Formula  Space group  Case  Functional  Remark  Result
InGaZnO4  P2/m  Li_Zn-Li_Zn, alloy with ordered site occupancy  HSE06  the host may rearrange around Li_Zn–Li_Zn(+1); a lower state of Li_Zn–Li_Zn(+1) may be missing  binding energy (positive if they attract) (Li_Zn(0) + Li_Zn(+1) → Li_Zn–Li_Zn(+1)) 0.52 eV
monoclinic ZrO2  P21/c  Mg_Zr-Al_Zr  HSE06  the host may rearrange around Al_Zr–Mg_Zr(+2); the host may rearrange around Al_Zr(+1); the host may rearrange around Mg_Zr(+2)  binding energy (positive if they attract) (Fermi level at the host's own trapped hole's level) 0.81 eV
HfO2  Pca21  Ti on Hf's site next to Y on Hf's site  HSE06  -  binding energy (positive if they attract) (Ti_Hf(0) + Y_Hf(0) → Ti_Hf–Y_Hf(0)) 0.29 eV; binding energy (positive if they attract) (Ti_Hf(0) + Y_Hf(-1) → Ti_Hf–Y_Hf(-1)) 0.15 eV; binding energy (positive if they attract) (Ti_Hf(-1) + Y_Hf(-1) → Ti_Hf–Y_Hf(-2)) -0.10 eV; binding energy (positive if they attract) (Ti_Hf(-2) + Y_Hf(-1) → Ti_Hf–Y_Hf(-3)) -0.31 eV
ZrSiO4  I41/amd  interstitial H next to interstitial H  PBE0  -  binding energy (positive if they attract) (H_i(+1) + H_i(+1) → H_i–H_i(+2)) -0.22 eV; binding energy (positive if they attract) (H_i(-1) + H_i(+1) → H_i–H_i(0)) 1.53 eV; binding energy (positive if they attract) (H_i(-1) + H_i(-1) → H_i–H_i(-2)) -0.22 eV
zinc-blende CdTe  -  Na_Cd-Ga_Cd  HSE06  -  binding energy (positive if they attract) (Fermi level at the valence band's top) 0.34 eV; binding energy (positive if they attract) (Fermi level at mid-gap) 0.34 eV; binding energy (positive if they attract) (Fermi level at the conduction band's bottom) 0.34 eV; binding energy (positive if they attract) (between neutral defects) 1.86 eV
β-Ga2O3  C2/m  Be on Ga's site next to S on O's site  r2SCAN  S_O(+4) may not be converged; the host may rearrange around S_O(+4)  binding energy (positive if they attract) (Be_Ga(-1) + S_O(+4) → Be_Ga–S_O(+3)) 2.65 eV
alpha-Al2O3  -  C_O-C_O  r2SCAN  C_O–C_O(+6) may not be converged; a level of C_O–C_O may be missing  binding energy (positive if they attract) (C_O(+3) + C_O(+3) → C_O–C_O(+6)) -0.04 eV
wurtzite ZnO  P63mc  Cl on O's site next to Ga on Zn's site  HSE06  -  binding energy (positive if they attract) (Cl_O(+1) + Ga_Zn(+1) → Cl_O–Ga_Zn(+2)) -0.89 eV
2H-WSe2  -  H_i-Cl_Se  HSE06  -  binding energy (positive if they attract) (Fermi level at the valence band's top) -0.48 eV; binding energy (positive if they attract) (Fermi level at mid-gap) -0.16 eV; binding energy (positive if they attract) (Fermi level at the conduction band's bottom) 0.96 eV; binding energy (positive if they attract) (between neutral defects) 0.82 eV
hexagonal La2O3  P-3m1  Zr on La's site next to a vacancy of La  HSE06  the host may rearrange around Zr_La–v_La(-4); Zr_La–v_La(-4) may not be converged  binding energy (positive if they attract) (Fermi level at the conduction band's bottom) 0.04 eV
sinoite (Si2N2O)  -  H_i-V_Si  PBE0  v_Si(-3) may not be converged; v_Si can rearrange into a lower defect  binding energy (positive if they attract) (v_Si(-3) + H_i(+1) → v_Si–H_i(-2)) 4.24 eV
diamond cubic Si  -  Ni_i-Ga_Si  HSE06  -  binding energy (positive if they attract) (Fermi level at the valence band's top) 0.68 eV; binding energy (positive if they attract) (Fermi level at mid-gap) 0.11 eV; binding energy (positive if they attract) (Fermi level at the conduction band's bottom) 0.05 eV; binding energy (positive if they attract) (between neutral defects) 0.68 eV
zircon-type HfSiO4  -  Si_Hf-Al_Si  r2SCAN  Al_Si–Si_Hf can rearrange into a lower defect; the host may rearrange around Al_Si–Si_Hf(+2); the host may rearrange around Si_Hf(+2)  binding energy (positive if they attract) (Al_Si(0) + Si_Hf(+2) → Al_Si–Si_Hf(+2)) 0.72 eV
rutile SnO2  P42/mnm  Ga on Sn's site next to interstitial H  HSE06  -  binding energy (positive if they attract) (Fermi level at the valence band's top) 0.02 eV; binding energy (positive if they attract) (Fermi level at mid-gap) 0.80 eV; binding energy (positive if they attract) (Fermi level at the conduction band's bottom) 0.80 eV; binding energy (positive if they attract) (between neutral defects) 2.95 eV
zinc-blende InP  -  S_P-O_P  HSE06  the host may rearrange around O_P–S_P(0)  binding energy (positive if they attract) (O_P(0) + S_P(+1) + e⁻ → O_P–S_P(0)) 0.52 eV
zinc-blende SiGe  F-43m  O_i-Sn_Ge, alloy with ordered site occupancy  r2SCAN  Sn_Ge–O_i(0) can rearrange into a lower defect; Sn_Ge(0) can rearrange into a lower defect  binding energy (positive if they attract) (Sn_Ge(0) + O_i(0) → Sn_Ge–O_i(0)) -0.09 eV